First-principles data

crystal & space group & theory & result \\
\hline
tetragonal TlPrMo$_2$O$_8$ & P4/nnc & DFT (r2SCAN) & 1D u$_{rms}$(Tl) at 0 K 0.049 Å; 1D u$_{rms}$(Pr) at 0 K 0.034 Å; 1D u$_{rms}$(Mo) at 0 K 0.036 Å; 1D u$_{rms}$(O) at 0 K 0.064 Å \\
rhombohedral magnesium zirconium trioxide & R-3 & DFT (r2SCAN) & 1D u$_{rms}$(Mg) at 0 K 0.051 Å; 1D u$_{rms}$(Zr) at 0 K 0.033 Å; 1D u$_{rms}$(O) at 0 K 0.054 Å \\
tetragonal BaMgGe & P4/nmm & DFT (r2SCAN) & 1D u$_{rms}$(Ba) at 0 K 0.042 Å; 1D u$_{rms}$(Mg) at 0 K 0.060 Å; 1D u$_{rms}$(Ge) at 0 K 0.045 Å \\
rhombohedral CoBO$_3$ & R-3c & r²SCAN+U & 1D u$_{rms}$(Co) at 0 K 0.031 Å; 1D u$_{rms}$(B) at 0 K 0.048 Å; 1D u$_{rms}$(O) at 0 K 0.047 Å \\
Cs2GaSb2 & Pnma & r²SCAN+rVV10 & 1D u$_{rms}$(Cs) at 0 K 0.054 Å; 1D u$_{rms}$(Ga) at 0 K 0.049 Å; 1D u$_{rms}$(Sb) at 0 K 0.046 Å \\
tetragonal CrTiSbO$_6$ & P4$_2$nm & r²SCAN+U & 1D u$_{rms}$(Cr) at 0 K 0.035 Å; 1D u$_{rms}$(Ti) at 0 K 0.038 Å; 1D u$_{rms}$(Sb) at 0 K 0.028 Å; 1D u$_{rms}$(O) at 0 K 0.052 Å \\
PrRu2P2 & I4/mmm & DFT (r2SCAN) & 1D u$_{rms}$(Pr) at 0 K 0.037 Å; 1D u$_{rms}$(Ru) at 0 K 0.036 Å; 1D u$_{rms}$(P) at 0 K 0.047 Å \\
olivine-type sodium tetrachlorozincate & - & DFT (r2SCAN) & 1D u$_{rms}$(Na) at 0 K 0.078 Å; 1D u$_{rms}$(Zn) at 0 K 0.054 Å; 1D u$_{rms}$(Cl) at 0 K 0.066 Å \\
monoclinic Zr$_2$Se$_3$S$_3$ & Pm & r²SCAN+rVV10 & 1D u$_{rms}$(Zr) at 0 K 0.036 Å; 1D u$_{rms}$(Se) at 0 K 0.041 Å; 1D u$_{rms}$(S) at 0 K 0.054 Å \\
monoclinic Co(H$_2$PO$_4$)$_2$·2H$_2$O & P2$_1$/c & r²SCAN+U+rVV10 & 1D u$_{rms}$(Co) at 0 K 0.044 Å; 1D u$_{rms}$(H) at 0 K 0.130 Å; 1D u$_{rms}$(P) at 0 K 0.045 Å; 1D u$_{rms}$(O) at 0 K 0.066 Å \\
tetragonal Cs$_2$NaMnF$_6$ & I4/mmm & r²SCAN+U & 1D u$_{rms}$(Cs) at 0 K 0.043 Å; 1D u$_{rms}$(Na) at 0 K 0.071 Å; 1D u$_{rms}$(Mn) at 0 K 0.042 Å; 1D u$_{rms}$(F) at 0 K 0.068 Å \\
tetragonal LiMnSb & P4/nmm & DFT (r2SCAN) & 1D u$_{rms}$(Li) at 0 K 0.097 Å; 1D u$_{rms}$(Mn) at 0 K 0.050 Å; 1D u$_{rms}$(Sb) at 0 K 0.040 Å \\
CaZnGe2N4 & I-4 & DFT (r2SCAN) & 1D u$_{rms}$(Ca) at 0 K 0.050 Å; 1D u$_{rms}$(Zn) at 0 K 0.043 Å; 1D u$_{rms}$(Ge) at 0 K 0.034 Å; 1D u$_{rms}$(N) at 0 K 0.053 Å \\
hexagonal cadmium(II) telluride & P6$_4$22 & r²SCAN+rVV10 & 1D u$_{rms}$(Cd) at 0 K 0.051 Å; 1D u$_{rms}$(Te) at 0 K 0.042 Å \\
LaYV2O8 & I-4m2 & DFT (r2SCAN) & 1D u$_{rms}$(La) at 0 K 0.032 Å; 1D u$_{rms}$(Y) at 0 K 0.037 Å; 1D u$_{rms}$(V) at 0 K 0.038 Å; 1D u$_{rms}$(O) at 0 K 0.062 Å \\
monoclinic C$_6$H$_{10}$CdCl$_4$N$_2$ & P2$_1$/c & r²SCAN+rVV10 & 1D u$_{rms}$(N) at 0 K 0.073 Å; 1D u$_{rms}$(H) at 0 K 0.142 Å; 1D u$_{rms}$(Cd) at 0 K 0.046 Å; 1D u$_{rms}$(C) at 0 K 0.069 Å; 1D u$_{rms}$(Cl) at 0 K 0.066 Å \\
rhombohedral Ba$_4$LaMn$_3$O$_{12}$ & R-3m & r²SCAN+U & 1D u$_{rms}$(Ba) at 0 K 0.039 Å; 1D u$_{rms}$(La) at 0 K 0.033 Å; 1D u$_{rms}$(Mn) at 0 K 0.037 Å; 1D u$_{rms}$(O) at 0 K 0.064 Å \\
trigonal caesium hexafluoroiridate(IV) & P-3m1 & DFT (r2SCAN) & 1D u$_{rms}$(Cs) at 0 K 0.048 Å; 1D u$_{rms}$(Ir) at 0 K 0.036 Å; 1D u$_{rms}$(F) at 0 K 0.072 Å \\
D0a NbNi$_3$ & - & DFT (r2SCAN) & 1D u$_{rms}$(Nb) at 0 K 0.033 Å; 1D u$_{rms}$(Ni) at 0 K 0.040 Å \\
half-Heusler copper manganese antimonide & - & DFT (r2SCAN) & 1D u$_{rms}$(Mn) at 0 K 0.051 Å; 1D u$_{rms}$(Cu) at 0 K 0.045 Å; 1D u$_{rms}$(Sb) at 0 K 0.036 Å \\
orthorhombic diarsenic pentoxide & - & DFT (r2SCAN) & 1D u$_{rms}$(As) at 0 K 0.033 Å; 1D u$_{rms}$(O) at 0 K 0.056 Å \\
rhombohedral MgZn$_3$(CO$_3$)$_4$ & R-3 & DFT (r2SCAN) & 1D u$_{rms}$(Mg) at 0 K 0.051 Å; 1D u$_{rms}$(Zn) at 0 K 0.042 Å; 1D u$_{rms}$(C) at 0 K 0.049 Å; 1D u$_{rms}$(O) at 0 K 0.056 Å \\
trirutile Cr$_2$WO$_6$ & - & r²SCAN+U & 1D u$_{rms}$(Cr) at 0 K 0.035 Å; 1D u$_{rms}$(W) at 0 K 0.026 Å; 1D u$_{rms}$(O) at 0 K 0.051 Å \\
Ca3SeS2 & P-3m1 & DFT (r2SCAN) & 1D u$_{rms}$(Ca) at 0 K 0.051 Å; 1D u$_{rms}$(Se) at 0 K 0.042 Å; 1D u$_{rms}$(S) at 0 K 0.052 Å \\